Computed values

Formula & Space group & System & Method & Remark & Result \\
\hline
Sr3CaBr8 & R-3m & - & r2SCAN+rVV10 & - & energy offset between the first and second valence bands 0.28 eV \\
Zn4Se3S & P-43m & - & r²SCAN & - & Vzz at the S nucleus 0.00 ×10²¹ V/m² \\
InNi₂Ti₂ & P4₂/mnm, tetragonal & - & r²SCAN & - & width of the energy range where the principal components of Re ε differ in sign 0.00 eV; avg. Im ε_inter for λ from 800 to 2500 nm 37 \\
Ag₂SrBaTe₂F₂ & P4mm, tetragonal & thulium incorporated on the silver sublattice, defect formation energy minimized over growth conditions & r2SCAN with HSE06 band edges & - & defect formation energy of the +2 charge state for EF at the valence band edge 1.49 eV; defect formation energy of the 0 charge state for EF at the valence band edge 4.81 eV; defect formation energy of the -1 charge state for EF at the valence band edge 6.97 eV; defect formation energy of the -2 charge state for EF at the valence band edge 9.07 eV; defect formation energy of the -3 charge state for EF at the valence band edge 11.85 eV; defect formation energy of the -4 charge state for EF at the valence band edge 14.53 eV \\
witherite (BaCO₃) & Pnma, orthorhombic & - & r²SCAN & - & n(Ba 5p) per atom summed over filled states 6.0; barium 5p band centre (filled states only, valence band top at zero) -10.46 eV; n(C 2p) per atom summed over filled states 1.4; carbon 2p band centre (filled states only, valence band top at zero) -5.64 eV; n(O 2p) per atom summed over filled states 4.9; oxygen 2p band centre (filled states only, valence band top at zero) -2.83 eV \\
C18H16CoN14O2 & P-1 & - & r2SCAN+rVV10 & - & energy above the convex hull 248 meV per atom; cohesive energy (E_coh) 5.01 eV atom⁻¹; ρ 1.75 g cm⁻³ \\
MnBaGe₂Cl₈ & P1̄, triclinic & - & r2SCAN+U+rVV10 & - & Bader partial charge averaged over Ba sites 1.66 e; Bader partial charge averaged over Mn sites 1.45 e; Bader partial charge averaged over Ge sites 1.16 e; Bader partial charge averaged over Cl sites -0.68 e \\
HfTaSi & Pnma & - & SG4 & - & spectral reflectance at 589 nm 51.70 %; 589 nm refractive index 3.586; imaginary refractive index (589 nm) 2.944; 193 nm refractive index 1.974; imaginary refractive index (193 nm) 2.197 \\
AlPt₂Mg₄Ge & P6̄m2, hexagonal & - & r²SCAN & - & bulk modulus B0 99 GPa \\
Ti2Au & I4/mmm & (001) surface, 16.7 Å film & r²SCAN & - & electronic DOS in a window of about ±0.2 eV centered on the Fermi energy 1.145 states/eV per atom \\
PdCdCuO₄ & Imma, orthorhombic & - & r2SCAN+U & - & mean atomic spin moment of copper including its induced spin density 1 μB \\
Zr7O11N2 & P1 & - & r²SCAN & signs depend on the cell's orientation & d33 (SHG) 4.26 pm/V; d31 (SHG) -1.46 pm/V; d12 (SHG) -1.22 pm/V; d13 (SHG) 1.17 pm/V; d32 (SHG) -1.17 pm/V; d14 (SHG) 0.70 pm/V \\